DFT results

Task: estimate the r2SCAN+rVV10 result for Ga2Sb4O9 [P21].
Answer: conventional cell volume 407.1 Å³ and number of formula units Z 2

Q: What does PBE+D3(BJ) give for Hf$_{2}$Sn$_{2}$Se$_{3}$S$_{5}$ [Cm]?
A: The volume of the unit cell is 562.2 Å³ and the number of formula units Z is 2.

Task: estimate the Stillinger-Weber (force field) result for CdHgSSe [R3m].
Answer: volume of the conventional unit cell (hexagonal axes) 633.3 Å³, number of formula units Z 6 and volume per atom 26.39 Å³

Q: What does DFT (r2SCAN) give for ZnHf$_{4}$N$_{2}$S [P$\bar{6}$m2]?
A: The volume of the unit cell is 119.0 Å³ and the number of atoms in the cell is 8.

Q: What does PET-MAD-S 1.6 (machine-learned potential) give for Cd$_{3}$HgZn$_{2}$Te$_{6}$ [P1]?
A: The unit-cell volume (Z = 1) is 393.9 Å³ and the volume per atom is 32.82 Å³.

Q: What does PBEsol+D3(BJ) give for NaTlS [P3m1]?
A: The unit cell volume (Z = 1) is 74.81 Å³.

Task: estimate the PET-MAD-S 1.6 (machine-learned potential) result for Ti3TaIn2C2 [P3m1].
Answer: unit cell volume 120.6 Å³, number of atoms in the cell 8 and volume per atom 15.07 Å³

Task: estimate the r2SCAN+D3(BJ)-ATM result for chalcopyrite MgGeAs$_{2}$.
Answer: volume of the unit cell 389.7 Å³ and number of atoms in the cell 16

Q: What does SevenNet-0 (machine-learned potential) give for Ta$_{2}$Co$_{2}$AlP [I$\bar{4}$2d]?
A: The conventional cell volume (Z = 4) is 364.9 Å³.

Task: estimate the SevenNet-l3i5 (machine-learned potential) result for MoCo$_{2}$Al$_{3}$ [P4/mmm].
Answer: conventional cell volume (6 atoms) 76.56 Å³ and volume per atom 12.76 Å³

Task: estimate the MACE-MPA-0 (machine-learned potential) result for ZrCo2As2 [P-3m1].
Answer: volume of the conventional unit cell 80.15 Å³ and number of atoms in the cell 5

Q: What does DFT (r2SCAN) give for Au2Ag3 [C2/m]?
A: The unit cell volume (10 atoms) is 173.7 Å³.

Q: What does PBEsol0 give for Sc$_{3}$TaO$_{7}$ [C222$_{1}$]?
A: The unit-cell volume is 498.9 Å³ and the number of formula units Z is 4.

Task: estimate the SevenNet-l3i5+D3(BJ) (machine-learned potential) result for Cs$_{3}$AuO [P6$_{3}$/mmc].
Answer: cell volume V (Z = 2) 364.0 Å³

Q: What does MS1 give for ThSnTe$_{3}$ [P2$_{1}$/m]?
A: The volume of the conventional unit cell (10 atoms) is 335.9 Å³.

Q: What does DFT (r2SCAN) give for SrZn$_{4}$ [Cmcm]?
A: The unit cell volume (20 atoms) is 400.2 Å³ and the volume per atom is 20.01 Å³.